{"compound": "TiSiTe", "space_group": "P4/nmm", "method": "rev-vdW-DF2", "cell volume [Å³]": 118.6, "number of formula units Z": 2}